Computed values

Compound; Symmetry; Functional; Result
ReMnB4; P-6m2, hexagonal; PBE; magnetic moment 0.00 μB per formula unit
NiZnGa4; I4/mcm, tetragonal; PBEsol; net moment per formula unit 0.00 μB
La3O4F; Cmcm, orthorhombic; r²SCAN; magnetic moment per formula unit 0.00 μB
CaCuZn3Al; P-6m2; PBEsol; magnetic moment 0.00 μB/formula unit
ZrRh2; Pnma; r²SCAN; total magnetic moment 0.00 μB/formula unit
Ni2SnTe2; P6_3/mmc, hexagonal; r2SCAN+rVV10; total spin moment 0.00 μB per formula unit
Cu12Mo3O16(SO4)5; Pm; r2SCAN+U; magnetic moment 0.00 μB/formula unit
Co8Sn; I4/mmm, tetragonal; PBEsol; net moment per formula unit 11.15 μB